Computed values

ScMg2Zn (F-43m)
functional: Meep, on r2SCAN
contrast of the reticle's dense line/space pattern: 93.8 %
two-pitch best-focus delta of the mask: 19.1 nm